Simulation summary

Calculations on Ti3NbC2N2 [R-3m] with PBEsol yield a formation energy from the elements of -1.37 eV/atom.
With r2SCAN+rVV10, we obtain for orthorhombic inverse perovskite Sr3SiO an average second-order on-site IFC of Sr atoms of 82 N/m, an average second-order on-site IFC of Si atoms of 60 N/m and an average second-order on-site IFC of O atoms of 93 N/m.
Calculations on LaCeS2F2 [P4mm] with r2SCAN yield an electron mass m* in the basal (ab) plane of 0.37 m_0 and an electron mass parallel to the c-axis of 1.2 m_0.
Calculations on Sr3Pd2P4 [C2/m] with r2SCAN yield an average Bader volume of Sr of 18.2 Å³, an average Bader volume of Pd of 23.0 Å³ and an average Bader volume of P of 23.3 Å³.
Calculations on BaB2Se6 [Cmce] with HSE06 yield a computed direct gap E_g^dir of 2.71 eV.
Calculations on interstitial Ge in CdGeN2 [I-42d] (in equilibrium with the phases into which the crystal would decompose) with r2SCAN with HSE06 band edges (remark: further charges may be stable) yield a formation energy E_f of the defect with charge +1 for a Fermi level at the top of the valence band of 4.10 eV and a formation energy E_f of the defect with charge 0 for a Fermi level at the top of the valence band of 6.11 eV.
Calculations on La3Rh2B2N3 [I4/mmm] with r2SCAN yield an average Bader volume of La of 19.7 Å³, an average Bader volume of Rh of 16.1 Å³, an average Bader volume of B of 5.5 Å³ and an average Bader volume of N of 15.9 Å³.
Calculations on Gd3Si5 on BeTe(110) with r2SCAN with HSE06 band edges (remark: this method failed a lab check: a barrier's change between two contacts on one III–V crystal; this method failed a lab check: a barrier's change between two nitrides or other such compounds on Si or Ge; 4f levels left out) yield an n-type SBH of 1.53 eV and a p-type SBH of 0.883 eV.
Calculations on holes in wurtzite BP [P63mc] with r2SCAN with spin–orbit coupling yield a maximum PF/τ at room temperature of 5.4 ×10¹⁰ W/(m K² s), a maximum PF/τ at 600 K of 15 ×10¹⁰ W/(m K² s) and a maximum PF/τ at 900 K of 29 ×10¹⁰ W/(m K² s).
Calculations on positive charge carriers (holes) in RbSbO2 [C2/c] with HSE06 with spin–orbit coupling yield a 600 K Seebeck coefficient when doped to 1e+18 carriers per cubic centimeter of 783 uV/K, a 600 K Seebeck coefficient when doped to 1e+19 carriers per cubic centimeter of 584 uV/K, a 600 K Seebeck coefficient when doped to 1e+20 carriers per cubic centimeter of 386 uV/K and a 600 K Seebeck coefficient when doped to 1e+21 carriers per cubic centimeter of 185 uV/K.
Calculations on Sr2MnUO6 [P21/c] with r2SCAN+U (remark: without LO-TO splitting) yield a maximum zone-center phonon frequency (no LO-TO splitting) of 691 cm-1.
With r2SCAN+rVV10, we obtain for K2CeYSe4 [P2/m] a spacing between the uppermost valence band and the next one of like spin of 1.50 eV and a magnitude of the VBM offset between spin channels of 1.51 eV.
With r2SCAN, we obtain for Pt_Ti substitutional defect at the interface between TiSi(101) and Si(001) (0.84×10¹⁴ cm⁻²) (remark: another sort of site lies lower; an idealized interface; this method failed its lab check) a segregation energy E_seg from the TiSi interior of -0.46 eV and an n-type SBH modulation by the interfacial dopant, relative to the undoped contact of 0.00 eV.
With r2SCAN shifted to the HSE06 gap, we obtain for barium hexafluorohafnate (BaHfF6) [R-3m] an index of refraction at 589 nm for light polarized perpendicular to the c-axis of 1.52 and a c-axis refractive index at 589 nm of 1.55.
With r2SCAN, we obtain for Sc3NiAl3Ge2 [P-62m] an elastic shear modulus of 78 GPa and a tensile modulus of 188 GPa.
Calculations on ordered Rb0.5K0.5BiS2 [C2] with r2SCAN+rVV10 yield a conduction-band density-of-states effective mass of 1.2 m_0, a N_C (300 K) of 3.2e+19 cm⁻³, an energy separation between the two lowest conduction bands of 0.01 eV, an effective mass (holes) of 2.0 m_0, a hole DOS effective mass of 2.2 m_0 and a valence band effective density of states N_v at room temperature of 8.4e+19 cm⁻³.
With r2SCAN+D3(BJ), we obtain for ordered GeIn0.5Ga0.5BiSe [P3m1] (superlattice, 1/1 stacking) a hole conductivity effective mass (directional harmonic mean) of 0.254 m_0.
Calculations on C26H26Cu2N8O8 [P-1] with r2SCAN+rVV10 yield a dE_g/dP of 33.4 meV/GPa, a computed band gap volume deformation potential of -0.43 eV, a computed change in the smallest direct energy gap per unit volumetric strain of 0.63 eV and a bulk modulus B of 13.0 GPa.
Calculations on ZnGa2Se2S2 [P1] with HSE06 yield a computed direct gap E_g^dir of 2.89 eV and a computed SOC-corrected band gap of 2.84 eV.
With r2SCAN, we obtain for Rh4Cu3Ge [I4/mmm] a total magnon bandwidth W_mag of 331 meV.
With r2SCAN, we obtain for CaRhO3 [P21/m] a closest Rh–O contact distance of 1.93 Å and a closest Ca–O contact distance of 2.32 Å.
With HSE06+D3, we obtain for TiCl2 [Fmm2] an average volume per atom of 19.2 Å³ per atom.
With r2SCAN, we obtain for ScZn2Ga3 [Cmmm] a Zn–Zn nearest-neighbor distance of 2.70 Å, a closest Zn–Ga contact distance of 2.74 Å and a closest Sc–Ga contact distance of 2.82 Å.
Calculations on CuGa2AsTe2 [I-4m2] with r2SCAN+rVV10 yield a temperature derivative of thermal pressure in the a direction at room temperature of 1.4 MPa/K, a b-axis thermal pressure coefficient at room temperature of 1.4 MPa/K and a thermal pressure coefficient along the c axis at room temperature of 1.6 MPa/K.